Computed values

Crystal	Symmetry	Theory	Mean distance from the Ni site to its 8 nearest neighbours [Å]
Ni13Co2	C2/m	r2SCAN meta-GGA	2.456